DFT results

| compound | space group | system | theory | remark | result | measured |
|---|---|---|---|---|---|---|
| Ni3 Rh1 Zn4 | Pmmm, #47 | - | r2SCAN | - | ρλ along the worst axis 17.9 ×10⁻¹⁶ Ω m² | - |
| Mo1 Nb2 W1 | Fm$\bar{3}$m, #225 | - | r2SCAN | - | bulk modulus K 235 GPa | - |
| OsCl2F2 | Cmmm | - | r2SCAN+rVV10 | - | average spin moment m$_{s}$ per Os site including the moments it induces 2 Bohr magnetons | - |
| Al2 Ti1 | Cmmm, #65 | Ru-for-Ti substitution (RuTi), site fraction 1/12 | SOGGA | doubtful: it includes the strain energy of another functional's geometry | substitution energy E$_{sub}$ 0.56 eV | - |
| KCa2Fe4As4F2 | I4/mmm | - | r2SCAN | - | bulk modulus K 52 GPa | - |
| Pt$_{3}$Si (10$\bar{1}$) [C2/m] deposited on Ge (110) [Fd$\bar{3}$m] | - | - | r2SCAN+rVV10 with HSE06 band edges | this method failed a lab check: a barrier's change between two metals on one substrate | n-type SBH 0.51 eV; p-type SBH 0.16 eV | - |
| C$_{21}$H$_{24}$O$_{8}$S$_{2}$ | P1, #1 | - | HSE06 | - | computed smallest direct gap 4.81 eV; computed E$_{g}$ (with SOC) 4.78 eV | - |
| Ta1 V1 W2 | Fm$\bar{3}$m, #225 | - | r2SCAN | - | Ta 5d partial density of states at the Fermi level per eV per Ta atom 0.56; V 3d partial density of states at the Fermi level per eV per V atom 0.82; W 5d partial density of states at the Fermi level per eV per W atom 0.69 | - |
| B2 Mn5 Si1 | I4/mcm, #140 | - | r2SCAN | - | ρλ along the worst axis 19.7 ×10⁻¹⁶ Ω m²; charge-current spin polarization P$_{j}$ -9 % | - |
| Ruddlesden-Popper Sr$_{2}$HfO$_{4}$ | - | O vacancy defect (VO), reduced coordinates (0, 0, 0.16), position 4e | r2SCAN with HSE06 band edges | further charges may be stable; The perfect crystal gains by a distortion that a defect or a carrier set off in another calculation, so it is probably unstable at 0 K, and these numbers are for the undistorted form | emission linewidth at 300 K for hole capture by the +1 charge state 0.60 eV | - |
| CsOsRhP2 | I-4m2 | - | r2SCAN | - | cell volume per atom 22.7 Å3/atom | - |
| Br1 I3 Sr2 | C2/m, #12 | - | r2SCAN+rVV10 | - | b-axis hole effective mass 1.9 mₑ; hole effective mass along a* 2.0 mₑ; hole effective mass along [001] 7.4 mₑ | - |
| Au1 Ba1 Mg2 Zn1 (100) | I4mm, #107 | film 6.7 angstroms in thickness | r2SCAN | - | γ$_{surf}$ 0.72 J/m^2 | - |
| Li1 Mn1 O9 P3 | P2$_{1}$2$_{1}$2$_{1}$, #19 | - | r2SCAN+U | - | conduction-band density-of-states effective mass 0.52 mₑ; N$_{C}$ (300 K) 9.5e+18 cm^-3; separation between the lowest conduction band and the next one of the same spin 0.66 eV; hole effective mass m$_{h}$* 31 mₑ; hole DOS effective mass 14 mₑ; effective density of states in the valence band at 300 K 1.3e+21 cm^-3 | - |
| Br6 Hg2 Sn1 | P$\bar{1}$, #2 | - | r2SCAN+rVV10 shifted to the HSE06 gap | - | index of refraction at 589 nm along a principal axis tilted 33° from b 2.29; n (λ = 589 nm, E at 41° to c) 2.36; n (λ = 589 nm, E at 50° to c) 2.48 | - |
| Ru2IrO6 | P-3m1 | +1.6% biaxial strain in the (0001) plane | MACE-MPA-0 (machine-learned potential) | - | cell volume per atom 9.9 Å3/atom | - |
| Y4BiAs3 | P63/mmc | - | r2SCAN+rVV10 | - | electric field gradient V$_{zz}$ at Bi -15.3 ×10²¹ V/m²; asymmetry parameter of the electric field gradient at Bi 0.00; modulus of the bismuth nuclear quadrupole coupling e²Qq/h 156 MHz; highest NQR transition frequency for Bi 25.9 MHz | - |
| Au3 Ge2 | Cmcm, #63 | - | r2SCAN | - | Im ε$_{inter}$ at ħω = 3 eV 9.9; Im ε$_{inter}$ at ħω = 5 eV 5.3 | - |
| Au1 Mo2 Ti1 (211) | P4$_{2}$/mmc, #131 | - | r2SCAN | - | γ$_{surf}$ 2.31 J/m^2 | - |
| B19 MoRh | - | - | r2SCAN | - | n(Mo 4d) per atom summed over filled states 5.2; mean energy of the filled molybdenum 4d states measured from the Fermi level -2.57 eV; n(Rh 4d) per atom summed over filled states 8.1; mean energy of the filled rhodium 4d states measured from the Fermi level -3.14 eV | - |
| Ca2 In1 Ni2 | Cmmm, #65 | - | r2SCAN | - | ρλ along the worst axis 15.6 ×10⁻¹⁶ Ω m²; charge-current spin polarization P$_{j}$ 12 % | - |
| As3 Ga4 In1 P2 | Imm2, #44 | - | HSE06 | - | unit-cell edge length a 4.001 Å; unit-cell edge length b 20.09 Å; lattice parameter c 5.659 Å; crystallographic density D$_{x}$ 4.966 g/cc; average nearest-neighbor distance ⟨d$_{NN}$⟩ 2.420 Å; shortest bond length from As to its first coordination sphere 2.447 Å | - |
| Cd5 Se4 Te1 | P3m1, #156 | Se vacancy defect (VSe), Wyck. 1a, frac. coords. 0 0 0.12, most defect-favoring growth limit | r2SCAN+rVV10 with HSE06 band edges | further charges may be stable | formation energy with the Fermi level at midgap 1.33 eV | - |
| La2Pt3ZnP4 | P-4m2 | - | r2SCAN | - | plasma frequency 2.55 eV; Fermi-surface rms average of v$_{F}$ 4.63 ×10⁵ m/s; electrical resistivity times electron MFP 40.0 ×10⁻¹⁶ Ω m²; minimum unscreened plasma frequency 1.89 eV; Drude plasma energy (maximum over directions) 2.83 eV; product of resistivity and electron mean free path along the most favourable axis 33.5 ×10⁻¹⁶ Ω m² | - |
| NaGdCoWO6 | P21 | - | HSE06 | - | computed band-gap energy 3.69 eV | - |
| KNbO3 | Amm2 | -1.6% biaxial strain in the (010) plane | PBEsol | - | lowest Γ-point phonon frequency excluding acoustic modes (imaginary reported as negative) 155.1 cm^-1; ε$_{∞}$ (isotropic average) 5.545; zero-frequency electronic refractive index (directional average) 2.355 | unstrained KNbO3 (Amm2): electronic permittivity = 4.69, refractive index = 2.21 (single crystal) |
| Al2 Er1 O6 Y1 | Pmc2$_{1}$, #26 | - | r2SCAN | - | crystallographic density D$_{x}$ 6.69 g/cc; energy above the convex hull of competing phases 1 meV atom⁻¹ | - |
| Ba2Al3InO8 | P3 | - | MACE-MPA-0 (machine-learned potential) | - | highest phonon frequency at q = 0 for the cell used in the calculation 925.5 cm^-1 | - |
| Ag2PdCr2O6 | C2/m | - | r2SCAN+U | - | m$_{e}$* 1.30 mₑ | - |
| Al1 Fe1 La3 S7 (11$\bar{2}$0) | P6$_{3}$, #173 | outermost layer La, subsurface La | r2SCAN | - | γ$_{surf}$ 0.76 J/m^2 | - |
| Au1 Hf2 Pd1 | Fm$\bar{3}$m, #225 | - | HSE06 | - | lowest Γ-point phonon frequency excluding acoustic modes (imaginary reported as negative) -42.99 cm^-1 | - |
| Al6 Mg5 O14 | C2/m, #12 | - | r2SCAN | - | modulus of rigidity (G) 117 GPa; modulus of elasticity 289 GPa | - |